DFT (r2SCAN) gives C1 Cd1 N2 (R-3m) a lowest optical phonon at the zone centre (negative if imaginary) of 194.3 cm⁻¹, a mean electronic relative permittivity of 4.143, a long-wavelength refractive index (mean over directions) of 2.035 and a birefringence (extraordinary less ordinary index) of 0.648. DFT (r2SCAN) gives hcp Zn (P63/mmc) a states at the Fermi level of 0.18 per eV per atom. DFT (r2SCAN) predicts that scandium molybdenum nitride (Sc3MoN4) (I-43m) has a density of 5.47 g/cm³, an energy above competing phases of -35 meV/atom and a cohesive energy of 6.41 eV/atom. hybrid DFT (HSE06) predicts that Ba2 O1 P2 Sr2 (I4/mmm) has a computed band gap of 1.24 eV. DFT (r2SCAN) gives barium platinum silicide (BaPt5Si2) (Immm) a field gradient Vzz (Ba) of -3.02 ×10²¹ V/m², a field gradient's asymmetry (Ba) of 0.22, a quadrupole coupling size (Ba) of 17.2 MHz, a highest NQR line (Ba) of 8.69 MHz, a field gradient Vzz (Si) of 3.01 ×10²¹ V/m² and a field gradient's asymmetry (Si) of 0.25. r2SCAN with HSE06 band edges predicts that a F_O center in Cd2 O17 P6 (P2_1/c) (site 4e, (x, y, z) = (0.27, 0.01, 0.34), μ limit with the lowest defect E_form) (remark: By its imaginary polar vibration the perfect crystal would distort at 0 K, and these numbers are for the undistorted form) has a formation energy with Fermi level in mid gap of 0.76 eV. DFT (r2SCAN) gives the La-Co-Cu compound La2CoCu (P4/mmm) a formation energy of -0.03 eV per atom. DFT (r2SCAN) predicts that potassium protactinium neptunium nitride (K4Pa3NpN8) (R-3m) has a volume of 17.7 Å³ per atom.